We ran r2SCAN+D3(BJ) on COS [R3m] (at 1.5 GPa) and found that its theoretical band gap is 4.8 eV.

When AgZr2(PO4)3 [R-3c] is calculated with DFT (r2SCAN), the rms displacement at 298 K (O, c) is 0.117 Å and the rms displacement at 298 K (O, perpendicular to c) is 0.116 Å.

We ran DFT (r2SCAN) on inverse spinel nickel indium sulfide [Imma, orthorhombic] and found that its bulk over shear modulus is 2.48, its longitudinal sound speed is 5.16 km/s, its transverse sound speed is 2.64 km/s, its mean sound speed is 2.96 km/s, its Debye temperature is 320 K and its minimum lattice thermal conductivity is 0.77 W/(m K).

When VNi$_{4}$Ga [C2/m, monoclinic] is calculated with DFT (r2SCAN), the formation energy is -0.2 eV/atom.

When the (10-17) surface of (As2)(S6)2(As4O6)2 [R-3m] is calculated with r2SCAN+rVV10, the surface energy is 0.1 J/m2.

When the vacancy–fluorine complex (V$_{Si}$–F$_{i}$) in zinc-blende Si$_{0.5}$Ge$_{0.5}$ (atomically ordered alloy) is calculated with hybrid DFT (HSE06) (remark: v_Si–F_i(+1) can rearrange into a lower defect; F_i(+1) can rearrange into a lower defect; F_i can rearrange into a lower defect), the binding energy (positive if they attract) (v_Si(0) + F_i(+1) → v_Si–F_i(+1)) is 1.65 eV.

When Mn$_{4}$Pt$_{2}$CuAg [C222, orthorhombic] ((001) in-plane biaxial strain of +3%, no out-of-plane cell relaxation) is calculated with hybrid DFT (HSE06) (remark: doubtful: the result may have an error that comes from the set-up or the analysis), the magnetic moment is 0.0 μB/atom.

When Bi7TiSb24S48 [Cm] is calculated with r2SCAN+rVV10, the theoretical band gap is 0.4 eV.

When Ti$_{5}$Sn$_{3}$O [P6$_{3}$/mcm, hexagonal] is calculated with DFT (r2SCAN), the interband ε2 (0.5 eV) is 45, the interband ε2 (0.75 eV) is 32, the interband ε2 (1 eV) is 28, the interband ε2 (1.25 eV) is 27, the interband ε2 (1.5 eV) is 23 and the interband ε2 (2 eV) is 20.

When BaAgZn [P$\bar{6}$m2, hexagonal] is calculated with DFT (r2SCAN), the density is 5.93 g/cm³, the energy above competing phases is 20 meV/atom, the cohesive energy is 2.37 eV/atom and the states at Fermi level is 0.68 per eV per atom.

We ran hybrid DFT (HSE06) on a random alloy of Sc0.246Y0.754N [Fm-3m] and found that its theoretical band gap with spin-orbit coupling is 1.06 eV, its theoretical least direct gap is 1.62 eV and its theoretical gap bowing is -0.13 eV.

When metallic lead [Fm$\bar{3}$m, cubic] is calculated with DFT (r2SCAN), the root mean square Fermi speed is 1.46 ×10⁶ m/s, the coupling weighted logarithmic mean phonon energy is 4.7 meV, the coupling weighted root mean square phonon energy is 5.3 meV, the lambda times mean square phonon energy is 45 meV², the phonon energy below which half of lambda lies is 4.5 meV and the highest phonon energy is 8.4 meV.